Calculated properties

Q: What does PET-OMAD-S (machine-learned potential) give for B2 AlRu?
A: The unit cell volume (Z = 1) is 26.31 Å³.

Q: What does r2SCAN give for Cl2KOSc (space group No. 123)?
A: The unit cell volume (Z = 1) is 107.8 Å³.

Task: estimate the EAM (force field) result for Mo2Ta2W (space group No. 69).
Answer: unit cell volume (Z = 4) 329.3 Å³ and volume per atom 16.47 Å³

Q: What does PBE+D3(BJ) give for CdO2Sn (space group No. 11)?
A: The unit cell volume is 137.0 Å³, the number of atoms in the cell is 8 and the volume per atom is 17.12 Å³.

Task: estimate the SevenNet-0 (machine-learned potential) result for Cr5Ni4Pt (space group No. 123).
Answer: unit cell volume (10 atoms) 118.4 Å³

Q: What does PBE give for InAlPSb (space group P3m1)?
A: The unit cell volume is 113.5 Å³ and the number of formula units Z is 1.

Task: estimate the r2SCAN result for Au2O4Pd (space group No. 83).
Answer: unit cell volume (7 atoms) 108.9 Å³ and volume per atom 15.56 Å³

Task: estimate the EAM (force field) result for CoPt7 (space group No. 225).
Answer: unit cell volume 463.8 Å³ and number of atoms in the cell 32

Q: What does rev-vdW-DF2 give for Cu3Fe3SSe5 (space group No. 156)?
A: The unit cell volume is 229.9 Å³ and the number of formula units Z is 1.

Task: estimate the r2SCAN result for Li3Ni2N2 (space group Pmm2).
Answer: unit cell volume (Z = 1) 84.49 Å³

Task: estimate the r2SCAN+rVV10 result for KLa2I5 (space group I4/mcm).
Answer: unit cell volume 1189 Å³ and number of atoms in the cell 32

Q: What does r2SCAN+D3(BJ) give for beta-BiI (space group C2/m)?
A: The unit cell volume (Z = 8) is 654.2 Å³ and the volume per atom is 40.89 Å³.

Task: estimate the r2SCAN result for BaCu3In3 (space group No. 59).
Answer: unit cell volume (Z = 2) 297.8 Å³

Task: estimate the MACE-MPA-0 (machine-learned potential) result for Hf6Ta4AlGaC4 (space group Cm).
Answer: unit cell volume 517.8 Å³ and number of formula units Z 2

Task: estimate the SevenNet-l3i5 (machine-learned potential) result for CHfNbSi (space group No. 160).
Answer: unit cell volume (hexagonal axes) 178.5 Å³, number of formula units Z 3 and volume per atom 14.87 Å³

Q: What does AM05 give for B8Cd12Ge17O58 (space group No. 81)?
A: The unit cell volume (Z = 1) is 1060 Å³ and the volume per atom is 11.16 Å³.

Task: estimate the r2SCANh result for Hf2LuMgNO5 (space group No. 4).
Answer: unit cell volume (Z = 2) 232.4 Å³

Q: What does r2SCAN+SOC give for dihafnium nitride (space group No. 164)?
A: The unit cell volume (3 atoms) is 46.38 Å³.

Q: What does r2SCAN give for Rb2Se5V (space group No. 5) (remark: not the ground state)?
A: The unit cell volume (16 atoms) is 532.9 Å³ and the volume per atom is 33.31 Å³.

Q: What does HSE06 give for Ta2RuN (space group P-6m2)?
A: The unit cell volume (4 atoms) is 53.64 Å³.

Task: estimate the r2SCAN result for As2MoRu2Zr (space group No. 11).
Answer: unit cell volume (Z = 2) 186.7 Å³ and volume per atom 15.56 Å³

Q: What does PBEsol give for rock-salt yttrium(III) nitride?
A: The unit cell volume is 114.6 Å³ and the number of atoms in the cell is 8.

Task: estimate the MACE-MPA-0 (machine-learned potential) result for copper zinc tin selenide (space group No. 42).
Answer: unit cell volume 765.5 Å³, number of atoms in the cell 32 and volume per atom 23.92 Å³

Task: estimate the MACE-MPA-0 (machine-learned potential) result for KLuO2 (space group No. 166).
Answer: unit cell volume (hexagonal axes) 213.7 Å³, number of atoms in the cell 12 and volume per atom 17.80 Å³